We ran r2SCAN+rVV10 with HSE06 band edges on S_i in Cd3Se2S [Cc] and found that its transition level above valence band (+1/0) is 0.40 eV and its transition level below conduction band (+1/0) is 1.29 eV. When ZrRhPdAg [Pmmm] is calculated with HSE06, the bulk modulus is 174 GPa. We ran r2SCAN+U shifted to the HSE06 gap on LaCeBr6 [P-6] and found that its refractive index at 589 nm (across c) is 1.92 and its refractive index at 589 nm (along c) is 1.97. When LaGaSeS [Pm] is calculated with HSE06, the density is 5.589 g/cm³, the mean distance to the nearest neighbour is 2.626 Å, the lattice constant a is 4.168 Å, the lattice constant b is 4.218 Å, the lattice constant c is 5.734 Å and the β of the conventional cell is 109.6 °. We ran r²SCAN on ordered Hf1.5Zr0.5Sn [P-4m2] (-1.5% biaxial strain in the (001) plane) and found that its lattice constant a is 4.083 Å, its lattice constant c is 7.944 Å, its density is 10.84 g/cm³, its mean distance to the nearest neighbour is 2.905 Å, its shortest distance from Zr to its first shell of neighbours is 2.887 Å and its longest distance from Zr to its first shell of neighbours is 3.011 Å. When Li2CoSnO4 [P2/m] is calculated with r2SCAN+U, the energy of formation is -1.89 eV/atom. We ran r²SCAN on Mg4Pd3Ag [R-3m] and found that its states at the Fermi level per eV per atom of its element (Pd 4d) is 0.16 and its states at the Fermi level per eV per atom of its element (Ag 4d) is 0.039. We ran r2SCAN+rVV10 on C16H14K2N6O5 [C2] (remark: without LO-TO splitting) and found that its top optical phonon is 3445 cm-1. We ran r2SCAN+rVV10 on Au2SCl2 [P-1] and found that its gap slope with pressure is -6.7 meV/GPa, its theoretical gap slope with log volume is 0.19 eV, its theoretical least direct gap slope with log volume is 0.74 eV and its hydrostatic bulk modulus is 28.4 GPa. When Zn3In2O6 [R3m] is calculated with HSE06, the theoretical band gap is 2.28 eV. Experimentally, Zn3In2O6 (lamellar, wurtzite-type ZnO slabs interspersed with InO3 lamella, R-3m) has a band gap of 2.6 eV. When TaFeIrPt [Pmmm] is calculated with r²SCAN, the plasma frequency is 4.29 eV, the rms Fermi velocity is 5.59 ×10⁵ m/s, the resistivity times mean free path is 16.2 ×10⁻¹⁶ Ω m², the lowest plasma frequency is 4.15 eV, the highest plasma frequency is 4.47 eV and the resistivity times mean free path along best axis is 14.6 ×10⁻¹⁶ Ω m². When ordered W0.375Mo0.625 [Amm2] is calculated with r²SCAN, the permittivity at 633 nm (ε1) is 3.8 and the permittivity at 633 nm (ε2) is 31. When ZnSc5Se4 [I4/m] is calculated with r²SCAN, the interband ε2 (0.5 eV) is 38, the interband ε2 (0.75 eV) is 28, the interband ε2 (1 eV) is 27, the interband ε2 (1.25 eV) is 23, the interband ε2 (1.5 eV) is 15 and the interband ε2 (2 eV) is 10. We ran r2SCAN with HSE06 band edges on F on O's site in coesite (SiO2) [C2/c] (site 8f at 0.21 0.46 0.98) and found that its emission width at 300 K (hole capture at charge 0) is 1.04 eV. We ran HSE06@PBE on ordered Mg0.5Cd0.5Se [R-3m] and found that its theoretical smallest direct gap is 1.596 eV. We ran r²SCAN on a (0 0 1)-oriented surface of CaTiO3 (calcium titanate) [Cmcm] (terminated by Ca2O2 over O, from the bulk band edges) and found that its surface ionization energy is 4.26 eV.